r2SCAN+rVV10 predicts that orthorhombic Cs2Te5 in #63 has a heat capacity per unit mass at constant volume and 298 K of 0.191 J/g·K.

DFT-HSE06 predicts that the (110) surface of CuSe2O5 in C2/c (ending in O over Se and 2 O, from the bulk band edges) has a valence band maximum below the vacuum level of 6.80 eV.

SevenNet-l3i5 (machine-learned potential) gives monoclinic Pb5STe4 in #12 (remark: without LO-TO splitting) a highest-frequency Γ mode without LO–TO splitting of 146 cm-1.

DFT-PBEsol gives Ca5Bi2O2 in P4/mmm (+3.6% biaxial strain in the (001) plane) a threshold energy for strong absorption (10 per micrometer) of 1.506 eV, a reflectivity at 589 nm of 32.79 %, a refractive index at 589 nm of 3.251, a k at 589 nm of 1.130, a refractive index at 193 nm of 0.978 and a k at 193 nm of 1.531.

r2SCAN shifted to the HSE06 gap predicts that PdP2 in C2/c has a refractive index at 589 nm for light polarized almost perpendicular to the bc plane of 3.47, a refractive index n along [010] at λ = 589 nm of 4.46 and a principal refractive index at 589 nm (axis inclined 5° to c) of 4.87.

DFT-r2SCAN predicts that orthorhombic CaSi2P2O2 in #43 has a density ρ of 2.57 g/cm³, an E_hull (compound itself excluded from the hull) of 20 meV/atom and an atomisation energy per atom of 5.17 eV/atom.

HSE06 + spin-orbit coupling gives orthorhombic HgZn3Se4 in #31 an undoped conductivity σ divided by scattering time τ at 900 K of 0.00020 ×10¹⁸ per Ω m s.

DFT-r2SCAN gives rhombohedral Ba2Mg17 in #166 a ρ (I ∥ a) at 300 K of 36 uOhm cm and a resistivity parallel to c at 300 K of 28 uOhm cm.

r2SCAN + spin-orbit coupling predicts that holes in ZnPdPt2O6 in Cmmm (remark: The undoped crystal's own electrons and holes change the coefficient by 10 μV/K or more up to 10¹⁹ per cm³ at 900 K, and the second set's often at heavier doping and lower temperature too. Those values hang on the gap, and on giving electrons and holes the same relaxation time. r2SCAN usually makes a gap too narrow. HSE06 gives these bands a gap of 2.18 eV) has a 300 K Seebeck coefficient when doped to 1e+18 carriers per cubic centimeter of 665 μV K⁻¹, a 300 K Seebeck coefficient when doped to 1e+19 carriers per cubic centimeter of 467 μV K⁻¹, a 300 K Seebeck coefficient when doped to 1e+20 carriers per cubic centimeter of 273 μV K⁻¹ and a 300 K Seebeck coefficient when doped to 1e+21 carriers per cubic centimeter of 92 μV K⁻¹.

DFT-r2SCAN predicts that a (40-1)-oriented surface of monoclinic CoZr2S4 in #8 (top layer 2 S, then 2 Zr, from the bulk band edges) has a valence band maximum below the vacuum level of 5.00 eV.

DFT-PBEsol predicts that trigonal InAl5NSb5 in #156 has an atomic volume of 26.6 Å³ per atom.

DFT-r2SCAN predicts that cubic Ti2Rh6B in #225 (remark: without LO-TO splitting) has a highest-frequency Γ mode without LO–TO splitting of 664 cm-1.

DFT-HSE06 gives Ca replacing Zr complexed with Cl replacing O in monoclinic zirconia in #14 a metastable acceptor ionization energy (0/1-) of 0.92 eV and a metastable charge-state transition level (0/1-) under the CBM of 4.29 eV.

HSE06 + spin-orbit coupling predicts that hole transport in rhombohedral Mg2ScSbO6 in #146 has a 300 K Seebeck coefficient when doped to 1e+18 carriers per cubic centimeter of 786 μV K⁻¹, a 300 K Seebeck coefficient when doped to 1e+19 carriers per cubic centimeter of 588 μV K⁻¹, a 300 K Seebeck coefficient when doped to 1e+20 carriers per cubic centimeter of 390 μV K⁻¹ and a 300 K Seebeck coefficient when doped to 1e+21 carriers per cubic centimeter of 198 μV K⁻¹.

DFT-r2SCAN predicts that orthorhombic ThTl in #57 has an ε1 at 633 nm of -6.4 and an imaginary part of the dielectric function at 633 nm of 26.

DFT-r2SCAN predicts that monoclinic Cs4AuAgAs2 in #12 has a density ρ of 5.564 g/cm³, a mean NN distance of 3.131 angstrom, an a-axis lattice constant of 8.035 angstrom, a length of lattice vector b of 11.15 angstrom, a lattice parameter c of 6.572 angstrom and a β (conventional cell) of 90.15 deg.

DFT-r2SCAN predicts that ZrNbCAs in P-3m1 (P-3m1 order with 15% unlike pairs) has an atomic volume of 15.3 Å³ per atom.

DFT-PBEsol gives CoPt3 in C2/m (+2.4% biaxial strain in the (001) plane) (remark: without LO-TO splitting) a highest-frequency Γ mode without LO–TO splitting of 204 cm-1.

r2SCAN+U predicts that LiTl2MoF6 in Fm-3m has an absolute value of the spin moment μS at the Mo site (SOC included) of 1.75 μ_B and a total spin moment (SOC included) of 3.00 μB per formula unit.

PBEsol+D3 gives MgHgTe2 in P-4m2 a computed band gap of 0.74 eV.

DFT-HSE06 gives orthorhombic CsAgPuSe3 in #63 a computed band gap of 0.96 eV.

DFT-HSE06 predicts that trigonal Pd3P2Se6S2 in #164 has an optical dielectric constant of 6.61, an index of refraction of 2.57, a refractive index anisotropy (Δn) of 0.018, a R (below Eg) of 0.194 and an αel of 50.6 Å³ per formula unit.

r2SCAN+rVV10 shifted to the HSE06 gap gives rhombohedral PbBi6Te10 in #166 an ordinary-ray index of refraction at a wavelength of 589 nm of 7.16 and a nc(589 nm) of 8.05.

DFT-r2SCAN gives Li5AlO4 in Pbca a distance between the nearest aluminum and oxygen atoms of 1.76 angstrom and a distance between the nearest lithium and oxygen atoms of 1.90 angstrom.

DFT-HSE06 gives KCo2SbCl8 in R-3 a computed minimum vertical gap between the valence and conduction bands of 3.81 eV and a computed electronic band gap Eg with SOC included of 3.70 eV.

r2SCAN+U gives rhombohedral NiTi4(PO4)6 in #148 a spontaneous magnetization of 0.054 T.

PBEsol+DMFT at 600 K with a fixed double counting, paramagnetic gives rhombohedral Mg2NiTi5N8 in #166 a DMFT-calculated electronic gap of the paramagnet of 0.0 eV, a DMFT mass renormalization of 2.98, an electronic specific heat coefficient γ per formula unit from dynamical mean-field theory of 43.6 mJ/(mol K²), a largest unscreened (instantaneous) local moment along one axis within DMFT of 1.56 μ_B and a largest dynamically screened local magnetic moment along a single axis in the paramagnetic phase (DMFT) of 1.36 μ_B.

r2SCAN+rVV10 predicts that orthorhombic Rb2BeTiSe4 in #70 has an atomic volume of 29.5 Å³ per atom.

r2SCAN+rVV10 predicts that Cu(001) deposited on lithiophosphate-type Li3PO4(110) (remark: this method failed a lab check: a work of adhesion's change between two substrates) has an interfacial work of separation of 0.55 J m⁻², an effective work of adhesion min(W_sep, 2γ_metal) of 0.55 J m⁻² and a Young contact angle θY of 137 deg.

r2SCAN+rVV10 gives CsTmCoS3 in Cmcm (at 600 K) a median phonon group velocity (heat-carrying modes, minimum-κ direction) of 1.4 km s⁻¹ and a median phonon scattering time for heat-carrying modes in the direction of poorest heat conduction of 10 ps.

DFT-r2SCAN predicts that tetragonal Ta4FeSi in #124 has a log-log slope of magnetic moment versus volume of 2.36 and an incompressibility K of 219 GPa.

r2SCAN+rVV10 gives orthorhombic CaSn2O3 in #62 an avg. on-site spring constant k of Ca of 139 N/m, an avg. on-site spring constant k of Sn of 205 N/m and an avg. on-site spring constant k of O of 159 N/m.